Calculated properties

Ce2ZrN3 (#164) was studied in r²SCAN (remark: the magnetic order is undecided), where its magnetic moment equals 0.00 μB per formula unit.
Within GGA-PBE, VFe (R-3m) (remark: another spin order may be lower) is found to have a magnetic moment of 0.76 μB per formula unit.
Within r²SCAN+rVV10, AlOCl (Pmmn) is found to have a magnetic moment of 0.00 μB per formula unit.
Sr3Bi2Te3 (#31) was studied in r²SCAN+rVV10, where its magnetic moment equals 0.00 μB per formula unit.
Within r²SCAN, Ruddlesden-Popper K3Zn2F7 is found to have a magnetic moment of 0.00 μB per formula unit.
Fe2SeS2 (#44) was studied in r²SCAN+rVV10, where its magnetic moment equals 0.00 μB per formula unit.
Within GGA-PBEsol, BaEuCu2Se2F2 (P4mm) is found to have a magnetic moment of 6.99 μB per formula unit.
MnCoAlSn (#216) was studied in GGA-PBE (remark: another spin order may be lower), where its magnetic moment equals 4.30 μB per formula unit.